Calculations on monoclinic AlGaS$_2$ (aluminum gallium sulfide) in Cm, No. 8 with r²SCAN+D3(BJ) yield a m$_e$* of 0.72 m₀.

With r²SCAN + SOC, we obtain for electrons in trigonal AsTe in P$\bar{3}$m1, No. 164 (remark: The undoped crystal's own electrons and holes change the coefficient by 10 μV/K or more up to 10²⁰ per cm³ at 300 K, up to 10²⁰ at 600 K and up to 10²⁰ at 900 K, and the second set's often at heavier doping and lower temperature too. Those values hang on the overlap, and on giving electrons and holes the same relaxation time. r2SCAN can close a real gap) a Seebeck coefficient α for a doping density of 1e+21/cm³ at 900 K of -103 uV/K.

Calculations on BaCuN in C2/c with r2SCAN meta-GGA yield a bulk-to-shear modulus ratio of 2.56, a longitudinal elastic wave velocity (v$_l$) of 3.91 km s⁻¹, a shear sound velocity of 1.98 km s⁻¹, an average elastic wave velocity v$_m$ of 2.22 km s⁻¹, a Debye temperature (Θ$_D$) of 241 K and a minimal lattice thermal conductivity (k$_{min}$) of 0.58 W m-1 K-1.

With r2SCAN meta-GGA, we obtain for tetragonal NaPdPS$_4$ in I4/mcm, No. 140 an ε(0) of 8.

Calculations on RbVF6 in R-3m with DFT (PBEsol) yield a formation energy of -2.9 eV atom⁻¹.

Calculations on monoclinic C$_3$H$_{11}$Br$_3$InNSi in P2$_1$/c, No. 14 with r²SCAN+rVV10 yield a ⟨V$_{Bader}$⟩(N) of 15.5 Å^3, a ⟨V$_{Bader}$⟩(H) of 6.5 Å^3, a ⟨V$_{Bader}$⟩(In) of 18.4 Å^3, a ⟨V$_{Bader}$⟩(Si) of 4.3 Å^3, a ⟨V$_{Bader}$⟩(C) of 14.7 Å^3 and a ⟨V$_{Bader}$⟩(Br) of 41.4 Å^3.

Calculations on the (101) surface of tetragonal CaNi$_4$In$_6$ intermetallic in I$\bar{4}$2m, No. 121 (non-spin-polarized) with r2SCAN meta-GGA yield a specific surface energy of 1.2 J/m2.

With HSE06 + SOC, we obtain for holes in rhombohedral Mg$_3$MoO$_6$ (magnesium molybdenum oxide) in R$\bar{3}$, No. 148 (remark: The holes are so heavy that they may hop rather than move in bands, which the calculation assumes) a Seebeck coefficient α for a doping density of 1e+18/cm³ at 300 K of 775 uV/K, a Seebeck coefficient α for a doping density of 1e+19/cm³ at 300 K of 577 uV/K, a Seebeck coefficient α for a doping density of 1e+20/cm³ at 300 K of 378 uV/K and a Seebeck coefficient α for a doping density of 1e+21/cm³ at 300 K of 177 uV/K.

Calculations on triclinic SrAg$_2$SiSe$_3$S in P1, No. 1 with r²SCAN+rVV10 and r²SCAN (remark: signs depend on the cell's orientation) yield a piezoelectric strain coefficient d$_{31}$ of 0.7 pC/N, a piezoelectric strain coefficient d$_{32}$ of -2.2 pC/N, a piezoelectric strain coefficient d$_{33}$ of 0.9 pC/N, a piezoelectric strain coefficient d$_{34}$ of -1.2 pC/N, a piezoelectric strain coefficient d$_{35}$ of 9.7 pC/N and a piezoelectric strain coefficient d$_{36}$ of 4.9 pC/N.

With r2SCAN meta-GGA, we obtain for tetragonal YNiZnSi$_2$ (yttrium nickel zinc silicide) in I$\bar{4}$m2, No. 119 an interband ε$_2$ at 3 eV of 16 and an interband ε$_2$ at 5 eV of 9.9.

With r²SCAN+rVV10 shifted to the HSE06 gap, we obtain for monoclinic SrCa$_2$PbSe$_4$ (strontium calcium lead selenide) in P2/m, No. 10 a threshold energy for direct absorption of 1 per micrometer of 3.07 eV, a calculated E$_{onset}$ − E$_g$ of 0.22 eV, a threshold energy for direct absorption of 10 per micrometer of 3.60 eV, an α at 589 nm (direct transitions only) of 0.00 per μm and a photovoltaic efficiency limit of a 0.5 μm film from direct optical transitions of 3.8 %.

With HSE06 + SOC, we obtain for electrons in cubic Ba$_2$HfSnO$_6$ (barium hafnium tin oxide) in Fm$\bar{3}$m, No. 225 a Seebeck coefficient α for a doping density of 1e+18/cm³ at 300 K of -364 uV/K, a Seebeck coefficient α for a doping density of 1e+19/cm³ at 300 K of -178 uV/K, a Seebeck coefficient α for a doping density of 1e+20/cm³ at 300 K of -68 uV/K and a Seebeck coefficient α for a doping density of 1e+21/cm³ at 300 K of -34 uV/K.

Calculations on AgSb5O13 in Cmcm with r2SCAN meta-GGA yield an rms vibrational amplitude of silver along a single axis at T = 0 K of 0.055 Å, an rms vibrational amplitude of antimony along a single axis at T = 0 K of 0.029 Å and an rms vibrational amplitude of oxygen along a single axis at T = 0 K of 0.056 Å.

With r²SCAN with HSE06 band edges, we obtain for a magnesium-on-zinc antisite defect (Mg$_{\mathrm{Zn}}$) in cubic MgZn$_7$Se$_8$ (magnesium zinc selenide) in F$\bar{4}$3m, No. 216 (4b (0.5 0.5 0.5), allowed μ$_i$ giving the lowest defect E$_{form}$) a formation energy in the 0 charge state with the Fermi level at the valence band maximum of 0.04 eV.

Calculations on tetragonal MgHfZn intermetallic in P4/nmm, No. 129 with HSE06 hybrid DFT yield a volume of 20 Å3/atom.

With r2SCAN meta-GGA, we obtain for La3NiAl4 in Pmmn a La-5d N(E$_F$) per eV per La atom of 0.85, a La-4f N(E$_F$) per eV per La atom of 0.087, a Ni-3d N(E$_F$) per eV per Ni atom of 0.41 and an Al-3p N(E$_F$) per eV per Al atom of 0.35.

With r2SCAN meta-GGA, we obtain for tetragonal CeOsSi$_3$ (cerium osmium silicide) in I4mm, No. 107 a largest sphere-integrated spin magnetisation of 0.67 μB.

With r2SCAN meta-GGA, we obtain for tetragonal Lu$_5$Sn$_3$O (lutetium tin oxide) in I4/mcm, No. 140 a shear elastic modulus of 50.6 GPa, an E-modulus of 124 GPa, a Poisson's ratio of 0.23, a crystal density of 9.67 g/cm3, a bulk modulus (K) of 75.1 GPa and a universal anisotropy index A^U of 0.24.

With r2SCAN meta-GGA, we obtain for cubic AgBC$_4$N$_4$ in P$\bar{4}$3m, No. 215 a shear elastic modulus of 3 GPa and an E-modulus of 9 GPa.

Calculations on tetragonal CuAgZnSiTe$_4$ in I$\bar{4}$, No. 82 with HSE06 hybrid DFT yield a formation energy of -0.3 eV atom⁻¹.

With r²SCAN+rVV10, we obtain for orthorhombic Cs$_2$NaGaP$_2$ (cesium sodium gallium phosphide) in Ibam, No. 72 a principal EFG component V$_{zz}$ at the Cs site of -5.44 ×10²¹ V/m², a Cs-site field-gradient asymmetry parameter of 0.26, a Cs quadrupolar coupling magnitude of 0.451 MHz, a highest Cs NQR frequency of 0.096 MHz, a principal EFG component V$_{zz}$ at the Na site of 1.41 ×10²¹ V/m² and a Na-site field-gradient asymmetry parameter of 0.36.

With r2SCAN meta-GGA, we obtain for tetragonal IrPd$_4$Pt$_4$ intermetallic in I4/mmm, No. 139 an ε′(633 nm) of -24 and a dielectric loss factor ε″ at 633 nm wavelength of 23.

Calculations on orthorhombic V$_3$W intermetallic in Immm, No. 71 with r2SCAN meta-GGA yield a V-3d N(E$_F$) per eV per V atom of 1.32 and a W-5d N(E$_F$) per eV per W atom of 0.48.

With r2SCAN meta-GGA, we obtain for trigonal Ca$_2$Ag$_4$In$_3$ intermetallic in P$\bar{3}$m1, No. 164 a reflectance (λ = 450 nm) of 68 %, a reflectance (λ = 550 nm) of 71 %, a reflectance (λ = 633 nm) of 76 % and a reflectance (λ = 650 nm) of 75 %.